c-BN, C–O complex (C_B–O_N) by PBE0 (remark: C_B–O_N(-3) has rearranged away from the named sites; some electrons of C_B–O_N(-3) may be the host's own) => trap level E_t − E_v (−/3−) 6.14 eV
Bi2SnCd (space group I-42d, no. 122) by r2SCAN+rVV10 => principal component of the electric field gradient at the cadmium site 0.90 ×10²¹ V/m², Cd quadrupolar asymmetry parameter η_Q 0.00, principal component of the electric field gradient at the tin site 0.84 ×10²¹ V/m², Sn quadrupolar asymmetry parameter η_Q 0.00, principal component of the electric field gradient at the bismuth site -51.0 ×10²¹ V/m², Bi quadrupolar asymmetry parameter η_Q 0.62